Simulation summary

Compound & Symmetry & Case & Functional & Result & experiment \\
\hline
antiperovskite Sc$_{3}$InB & - & - & PBE & bulk elastic modulus 78 GPa & - \\
BPO$_{4}$ & P2/c & - & r²SCAN & D$_{calc}$ 3.01 g/cm3; E$_{hull}$ (compound itself excluded from the hull) 28 meV atom⁻¹; cohesive energy E$_{c}$ 5.91 eV/atom & BPO4 (tetragonal, I-4): density 2.804 g/cm³ (X-ray density, grown by chemical transport) \\
BeThO3 & P21 & - & HSE06 & calculated E$_{g}$^dir 6.08 eV & - \\
Ag3SBr & Pm-3m & - & HSE06+D3 & formation energy per atom -0.14 eV/atom & - \\
Ba2DyGaS5 & Cmc21 & - & PBE & D$_{calc}$ 4.59 g/cm3; E$_{hull}$ (compound itself excluded from the hull) 11 meV atom⁻¹ & - \\
CaBiS2Cl & C2/m & - & r²SCAN+rVV10 & atomic volume 26.0 A^3/atom & - \\
galaxite (MnAl$_{2}$O$_{4}$) & - & start: r²SCAN & spin-polarised G₀W₀@r²SCAN (with PBEsol+U's spin-orbit coupling added) & QP gap E$_{g}$ (G0W0/r2SCAN, with spin-orbit interaction) 5.31 eV; energy separation between spin-up and spin-down conduction band minima from single-shot GW on r2SCAN with SOC 0.00 eV; energy of the lowest unoccupied d level above the conduction band minimum (G0W0 on r2SCAN, with SOC) 1.62 eV & - \\
BaGe & Cmcm & +1% uniaxial strain along [001] & PBE & electronic DOS g(E$_{F}$) 0.326 states/eV per atom; σ$_{uniaxial}$ (tensile > 0) 0.546 GPa & - \\